Simulation summary

Compound, Space group, Theory, Result
orthorhombic CaAuGe, Imm2, r2SCAN, enthalpy of formation -0.8 eV atom⁻¹
triclinic CuSnF6, P-1, r2SCAN, upper limit of the phonon spectrum 652 cm-1; maximum ωLO(Γ) 652 cm-1; average phonon frequency 281 cm-1; Debye temperature from the mean phonon frequency 538 K; maximum phonon gap 17 cm-1; E_ZPE 52.2 meV/atom
rhombohedral Mo2Mn3Si, R-3m, r2SCAN, elastic tensor component C11 324 GPa; elastic tensor component C12 89.4 GPa; elastic tensor component C13 82.8 GPa; elastic tensor component C33 383 GPa; elastic tensor component C44 128 GPa; elastic tensor component C14 4.8 GPa
orthorhombic Sr5CaHfO8, Immm, LDA, electron effective mass 0.45 mₑ